DFT results

Li2CdUCl8 [P2/m] | r2SCAN+U | calculated band gap Eg 1.8 eV
arsenopyrite-type RuSbS | PBEsol, with the gap widened to HSE06's | ion-clamped dielectric constant (Eg increased to the HSE06 value) 16.5 | static dielectric constant with the band gap corrected to the HSE06 value 26.4
GaSi3N5 [P63/mmc] | r²SCAN | mass per unit volume 3.61 g/cc | energy relative to competing phases 331 meV/atom | cohesive energy 5.34 eV/atom
Si₃₁As₁₉Te₁₃Se₃₇ glass | r2SCAN+rVV10 (remark: a learned potential made the glass) | isochoric specific heat capacity from harmonic phonons at 500 K 0.348 J g⁻¹ K⁻¹ | isochoric specific heat capacity from harmonic phonons at 600 K 0.353 J g⁻¹ K⁻¹
ScYRb₂Te₄ [No. 10], Mn_Sc center, in the growth limit that most favours this defect | r2SCAN+rVV10 with HSE06 band edges | formation energy (charge -1, Fermi level at VBM) 1.22 eV
Pt₂TiS₂Se₄ [No. 156], P = 1 GPa | GFN1-xTB (tight binding) (remark: doubtful: it relaxed to a cell whose proportions differ from the given one's by over 8%) | frequency of the lowest Γ-point optical mode (negative values denote imaginary frequencies) -49.28 1/cm
BeAg₂GeSe₄ [No. 82], F_Se center | r2SCAN with HSE06 band edges | no. of unpaired e⁻ (charge +1) 0.00 | no. of unpaired e⁻ (charge 0) 1 | no. of unpaired e⁻ (charge -1) 0.00
TaCu₃Te₂Se₂ [No. 35] | HSE06 with spin–orbit coupling | intrinsic Seebeck coefficient at 900 K 406 μV/K
Cd₂HgTe₃ [No. 36], negative charge carriers (e⁻) | HSE06 with spin–orbit coupling | max. power factor/τ (T = 300 K) 1.0 ×10¹⁰ W/(m K² s) | max. power factor/τ (T = 600 K) 2.7 ×10¹⁰ W/(m K² s) | max. power factor/τ (T = 900 K) 5.0 ×10¹⁰ W/(m K² s)
CuBaSb [No. 194] | r2SCAN+rVV10 | bulk modulus B0 51 GPa
AuCdCsS₂ [No. 67], geometry from r2SCAN plus rVV10 nonlocal correlation | HSE | calculated direct gap Eg^dir 3.31 eV
BaMo₀.₉W₀.₁O₄ [No. 88], chemically disordered alloy | r²SCAN | mean nearest-neighbour Mo–O distance 1.77 Å | mean nearest-neighbour W–O distance 1.78 Å
NbS₂Br₂ [No. 2] | r2SCAN with spin–orbit coupling | relaxation-time-normalized electrical conductivity of the undoped crystal along its most conductive axis at 900 K 0.00049 ×10¹⁸ per Ω m s | electrical conductivity divided by relaxation time (undoped, second-best conducting axis, 900 K) 0.00026 ×10¹⁸ per Ω m s | intrinsic conductivity per relaxation time σ/τ at 900 K along the least conductive axis 0.00018 ×10¹⁸ per Ω m s
Y3PdAl3Ge2 [P-62m] | r²SCAN | shortest Pd–Al bond length 2.67 Å | shortest Al–Ge bond length 2.75 Å | shortest Y–Pd bond length 2.89 Å
ZnK₆O₄ [No. 186] | HSE | calculated band gap Eg 3.0 eV
MgMn4Cr2O12 [C2] | r2SCAN+U+rVV10 | electric field gradient (EFG) Vzz at magnesium nuclei -0.95 ×10²¹ V/m² | EFG asymmetry parameter η at the Mg site 0.01 | magnitude of CQ(Mg) 4.59 MHz | highest pure quadrupole resonance frequency of magnesium 1.38 MHz | electric field gradient (EFG) Vzz at chromium nuclei 3.25 ×10²¹ V/m² | EFG asymmetry parameter η at the Cr site 0.29
Hf₂ON₂ [No. 139], Hfᵢ center | r2SCAN with HSE06 band edges (remark: further charges may be stable) | ZPL energy for electron capture by the +3 charge state 1.54 eV | relaxation energy for electron capture in charge state +3 0.47 eV | average phonon energy for electron capture in charge state +3 64 meV | lower limit of the Huang-Rhys parameter for electron capture at q = +3 7.3 | classical activation energy for non-radiative electron capture by a centre of charge +3 0.60 eV | emission maximum assuming radiative electron capture by a center of charge +3 1.07 eV
LaRhPdAl2 [P4/nmm] | r²SCAN | bulk modulus B0 111 GPa
NaHSO₄ [No. 14], negative charge carriers (e⁻) | HSE06 with spin–orbit coupling | Seebeck coefficient at 300 K and a carrier concentration of 1e+18 cm⁻³ -415 μV/K | Seebeck coefficient at 300 K and a carrier concentration of 1e+19 cm⁻³ -224 μV/K | Seebeck coefficient at 300 K and a carrier concentration of 1e+20 cm⁻³ -73 μV/K
Mg2Fe3P [R-3m], Ru substituting for Fe, 1 in 12 | PET-OMat-S (machine-learned potential) (remark: not the ground state) | ΔE_sub -0.1 eV
V15WFe4 [P4/mmm] | r2SCAN with spin–orbit coupling | MCA constant -0.48 MJ/m³ | magnetic anisotropy energy (MAE) -0.055 meV per magnetic atom
Gd2HfO5 [Cmcm], ion: Li, by: interstitial, directions: 1 | HSE06 (on a learned potential's structures, which DFT didn't relax again where its forces were small, with any size correction from that potential's own relaxations, and in HSE06's lattice) | HSE06 migration barrier of interstitial Li along the lowest-energy path 0.905 eV
RbSnAs [R3m] | PET-MAD-S 1.6 (machine-learned potential) | bulk modulus B0 29 GPa
Cu₂CaSiSe₄ [No. 121] | r²SCAN | highest polar LO phonon frequency 435 1/cm
Ni4Pd3Pt [I4/mmm] | r²SCAN | volume per atom 13 Å³/atom
RhBiTeO₆ [No. 163], negative charge carriers (e⁻) | HSE06 with spin–orbit coupling | Seebeck coefficient at 900 K and a carrier concentration of 1e+18 cm⁻³ -714 μV/K | Seebeck coefficient at 900 K and a carrier concentration of 1e+19 cm⁻³ -516 μV/K | Seebeck coefficient at 900 K and a carrier concentration of 1e+20 cm⁻³ -319 μV/K | Seebeck coefficient at 900 K and a carrier concentration of 1e+21 cm⁻³ -129 μV/K
ZnPd₂Mg₇ [No. 156] | r²SCAN | N_4d(EF) of Pd in states/(eV·Pd atom) 0.091 | N_3d(EF) of Zn in states/(eV·Zn atom) 0.004
MnLi₂Cl₅ [No. 8] | r2SCAN+U | ΔHf -1.6 eV/atom
RhHf₄N₂ [No. 63] | r²SCAN | average Hf Bader charge 1.59 e | average Rh Bader charge -2.39 e | average N Bader charge -1.99 e
SrAl2Te4 [I422], -0.75% biaxial strain in the (001) plane | r²SCAN | length of lattice vector a 8.338 Å | c 6.737 Å | mass per unit volume 4.623 g/cc | ⟨dNN⟩ 2.759 Å | shortest bond length from Sr to its first coordination sphere 3.519 Å | d_max from Sr to its first coordination shell 3.519 Å
ScCuPbS₃ [No. 63] | r²SCAN | volume per atom 20 Å³/atom
rutile TiO2 [P42/mnm] | HSE | bulk modulus calculated with the HSE06 hybrid functional 241 GPa | shear modulus (HSE06) 126 GPa | HSE06 Young's modulus 321 GPa; vs measured: bulk modulus = 210.6 GPa (rutile, 298 K, Reuss value from single-crystal elastic constants), shear modulus = 115 GPa (rutile, isotropic average), Young's modulus = 290 GPa (rutile)